Computed values

compound & space group & case & method & result \\
\hline
BiCuNiS3 & P212121 & at 600 K & r2SCAN meta-GGA & phonon thermal conductivity along the a axis 1.1 W m⁻¹ K⁻¹; LTC along the b-axis 1.5 W m⁻¹ K⁻¹; c-axis phonon thermal conductivity kph 0.97 W m⁻¹ K⁻¹ \\
GaSe & C2/m & at 600 K & r2SCAN+rVV10 & lattice thermal conductivity 3.7 W m⁻¹ K⁻¹; monoisotopic lattice thermal conductivity 3.7 W m⁻¹ K⁻¹; polycrystalline lattice thermal conductivity (100 nm grain size) 2.5 W m⁻¹ K⁻¹; lattice thermal diffusivity (D_lat) 2.2 mm²/s; CV 1.65 MJ/(m³ K); heat-capacity-weighted anharmonic phonon linewidth as a percentage of frequency 1.8 \\